- Y2PdGe (Amm2): PBEsol cell volume V 176.9 Å³, number of atoms in the cell 8
- RuCrCoGa (F-43m): r2SCAN (remark: doubtful) cell volume V (Z = 4) 199.0 Å³
- Cu3Pt (R-3m): r2SCAN cell volume V (hexagonal axes) 153.1 Å³, number of formula units Z 3, volume per atom 12.76 Å³
- Ba2ZrSTe2Se (Immm): PBEsol cell volume V 442.9 Å³, number of atoms in the cell 14, volume per atom 31.63 Å³
- ScPt2Cd (Fm-3m): TM cell volume V (Z = 4) 273.7 Å³
- Mn2Sb (P4/nmm): PET-OMat-S (machine-learned potential) (remark: not the ground state) cell volume V (6 atoms) 101.1 Å³, volume per atom 16.84 Å³
- BaZnTi2N4 (R-3m): r2SCAN cell volume V (hexagonal axes) 281.8 Å³, number of formula units Z 3
- LaTaAsO (P4/nmm): MACE-MPA-0 (machine-learned potential) cell volume V 152.6 Å³, number of atoms in the cell 8, volume per atom 19.08 Å³
- Si5CGe4 (R3m): PBEsol cell volume V (hexagonal axes) 569.3 Å³, number of atoms in the cell 30
- TlAsSe2 (P2_1): r2SCAN cell volume V 243.4 Å³, number of atoms in the cell 8
- ErMgAu (P-62m): r2SCAN cell volume V (9 atoms) 197.7 Å³
- Sc6CuAuIn4 (I4/mmm): PBEsol cell volume V (24 atoms) 489.3 Å³, volume per atom 20.39 Å³
- 2H-WTe2 (P63/mmc): r²SCAN+rVV10 cell volume V 155.0 Å³, number of formula units Z 2, volume per atom 25.83 Å³
- ZrTiSi2O8 (I-4m2): rigid-ion Morse (force field) cell volume V 254.2 Å³, number of formula units Z 2
- WTa3 (P4/mmm): EAM (force field) cell volume V 69.38 Å³, number of formula units Z 1
- Pt5NiPdSi2 (I-4m2): r2SCAN cell volume V 285.3 Å³, number of atoms in the cell 18